{"compound": "Al3As6Ga4InP2", "space_group": "Cm, monoclinic", "method": "HSE06", "⟨d⟩ from the P site to its 4 NNs [angstrom]": 2.414}
{"compound": "InAl3N3P", "space_group": "Pm", "method": "r²SCAN", "⟨d⟩ from the P site to its 4 NNs [angstrom]": 2.328}